PdSe2Cl6 in C2/c / hybrid DFT (HSE06) / calculated minimum vertical gap between the valence and conduction bands: 2.79 eV / calculated band gap including spin-orbit coupling: 2.57 eV
Ba2In5P5 in Pnma, (100) surface, ending in Ba over Ba and P, from the bulk band edges / r²SCAN+rVV10 / VBM depth below vacuum: 2.21 eV
V₃W₂ in R3̄m / PET-OMAD-S (machine-learned potential) / elastic stiffness coefficient c44: 59.09 GPa / ν_VRH: 0.394 / v_L (polycrystal): 4.773 km/s / transverse wave speed c_T in a polycrystalline solid: 1.997 km/s / Θ_D (elastic): 278.8 K
calcite-type indium borate in R3̄c, N substituting for O / r²SCAN with HSE06 band edges / FWHM at 300 K of the luminescence from hole capture by a centre of charge -1: 0.73 eV